{"compound": "tetragonal Rh2ScSb", "space_group": "No. 139", "method": "r2SCAN meta-GGA", "volume [Å3/atom]": 16.4}
{"compound": "monoclinic ScLaGe2O7", "space_group": "No. 5", "method": "r2SCAN meta-GGA", "remark": "signs depend on the cell's orientation", "piezoelectric strain coefficient d34 [pC/N]": -22.3, "piezoelectric strain coefficient d36 [pC/N]": 17.9}
{"compound": "Rh3Si2", "space_group": "P-3m1", "method": "r2SCAN meta-GGA", "maximum ρλ over the transport axes [×10⁻¹⁶ Ω m²]": 18.4}
{"compound": "orthorhombic cesium strontium bromide", "space_group": "No. 62", "method": "HSE06 hybrid DFT", "computed smallest direct gap [eV]": 5.88}
{"compound": "Ti2SiC MAX phase", "method": "r2SCAN meta-GGA", "remark": "doubtful", "density of states N(E) averaged over approximately EF ± 0.2 eV [states/eV per atom]": 0.363}
{"compound": "tetragonal OsMg2BaH8", "space_group": "No. 131", "method": "r²SCAN shifted to the HSE06 gap", "real part of the refractive index at 589 nm with the electric field perpendicular to c": 2.08, "refractive index at 589 nm for light polarized along c": 2.13}
{"compound": "Pm-3m TmTl(100) on I4mm Pb2ZrTiO6(110) [perovskite (100)]", "method": "r²SCAN+rVV10", "remark": "this method failed a lab check: work of separation", "interface separation energy [J m-2]": 4.42}
{"compound": "rhombohedral Tl3SbS3", "space_group": "No. 160", "system": "sulfur-site arsenic (As_S), in the growth that favours it most", "method": "r²SCAN+rVV10 with HSE06 band edges", "remark": "further charges may be stable", "formation energy (charge +3, Fermi level at VBM) [eV]": 0.55, "formation energy (charge +2, Fermi level at VBM) [eV]": 0.05, "formation energy (charge +1, Fermi level at VBM) [eV]": 0.35, "formation energy (charge 0, Fermi level at VBM) [eV]": 1.17, "formation energy (charge -1, Fermi level at VBM) [eV]": 1.90}
{"compound": "cubic UCeRb2O6", "space_group": "No. 225", "method": "r²SCAN shifted to the HSE06 gap+SOC", "photon energy hν at the 10 per micron onset of direct absorption [eV]": 3.89, "coefficient of direct absorption for 589 nm light [per μm]": 0.00, "ideal solar cell efficiency η (thickness L = 0.5 μm, direct absorption) [%]": 1.1}
{"compound": "orthorhombic Al6CuIr2Pt3", "space_group": "No. 65", "system": "on the lattice of Pt3Ni2CuAl6", "method": "LAK", "computed band gap Eg [eV]": 0.00}
{"compound": "τ-boride Co21Zr2B6", "method": "r2SCAN meta-GGA", "Zr atomic magnetic moment μ(Zr) [μB]": -0.24, "B atomic magnetic moment μ(B) [μB]": -0.09}
{"compound": "delafossite-type NbCuN2", "system": "n-type carriers", "method": "HSE06+SOC", "thermopower S with 1e+18 carriers/cm³ at 300 K [μV/K]": -500, "thermopower S with 1e+19 carriers/cm³ at 300 K [μV/K]": -304, "thermopower S with 1e+20 carriers/cm³ at 300 K [μV/K]": -133, "thermopower S with 1e+21 carriers/cm³ at 300 K [μV/K]": -49}